Within PBEsol, Ca1 F1 N1 Sr1 (R3m) is found to have a volume of the unit cell (hexagonal axes, Z = 3) of 208.0 Å³.
Ta (Im-3m) was studied in PBE, where its cell volume equals 36.53 Å³ and its number of atoms in the cell equals 2.